monoclinic AgSb2Se3Cl in P21/m
functional: r²SCAN+rVV10
lowest optical phonon frequency at Γ: -9 cm⁻¹
maximum phonon frequency ω_max at Γ (with NAC): 235 cm⁻¹

orthorhombic bismuth oxysulfide (Bi2O2S) in Pnnm
functional: r²SCAN+rVV10
lowest optical phonon frequency at Γ: 12 cm⁻¹
maximum phonon frequency ω_max at Γ (with NAC): 545 cm⁻¹
average frequency of the IR-active modes: 58 cm⁻¹

rhombohedral sodium yttrium sulfide (NaYS2) in R-3m
functional: r²SCAN+rVV10
lowest optical phonon frequency at Γ: 135 cm⁻¹
maximum phonon frequency ω_max at Γ (with NAC): 337 cm⁻¹

orthorhombic Li2GeTe2 in Pmn21
functional: r²SCAN+rVV10
lowest optical phonon frequency at Γ: 27 cm⁻¹
maximum phonon frequency ω_max at Γ (with NAC): 405 cm⁻¹